Simulation summary

r²SCAN run on tetragonal intermetallic NbNi15Cu4 (P4/mmm, tetragonal) finished: 4d-projected local density of states at the Fermi level per eV per niobium atom = 0.50, 3d-projected local density of states at the Fermi level per eV per nickel atom = 0.76, 3d-projected local density of states at the Fermi level per eV per copper atom = 0.24
r2SCAN+rVV10 run on tetragonal strontium gold zinc antimonide Sr2Au3ZnSb4 (P-4m2, tetragonal) finished: 4d-projected local density of states at the Fermi level per eV per strontium atom = 0.11, 5d-projected local density of states at the Fermi level per eV per gold atom = 0.063, 3d-projected local density of states at the Fermi level per eV per zinc atom = 0.004, 5s-projected local density of states at the Fermi level per eV per antimony atom = 0.032, 5p-projected local density of states at the Fermi level per eV per antimony atom = 0.26
r²SCAN run on rhombohedral thallium bismuth tungsten oxide Tl2BiW3O12 (R-3m, rhombohedral) finished: 6s-projected local density of states at the Fermi level per eV per thallium atom = 0.010, 6p-projected local density of states at the Fermi level per eV per thallium atom = 0.027, 6s-projected local density of states at the Fermi level per eV per bismuth atom = 0.61, 6p-projected local density of states at the Fermi level per eV per bismuth atom = 0.003, 5d-projected local density of states at the Fermi level per eV per tungsten atom = 0.075, 2p-projected local density of states at the Fermi level per eV per oxygen atom = 0.15
r²SCAN run on tetragonal intermetallic Ti2Pd3Ag (P4/mmm, tetragonal) finished: 3d-projected local density of states at the Fermi level per eV per titanium atom = 1.65, 4d-projected local density of states at the Fermi level per eV per palladium atom = 0.30, 4d-projected local density of states at the Fermi level per eV per silver atom = 0.033